B₃Al₃N₄P₂ (Cm); PET-OMat-S (machine-learned potential); volume of the unit cell 262.0 Å³; number of formula units Z 2; volume per atom 10.92 Å³
ZnNi₉O₁₀ (P-1); HSE06; volume of the unit cell 183.4 Å³; number of formula units Z 1; volume per atom 9.170 Å³